* Ni3RhSe8 (P-3m1, trigonal): r²SCAN+rVV10 energy above the convex hull 11 meV/atom, atomization energy per atom 3.89 eV atom⁻¹, density of states at the Fermi level 0.29 per eV per atom, Sommerfeld constant without mass enhancement 8.3 mJ/(mol K²), D_calc 6.82 g/cm^3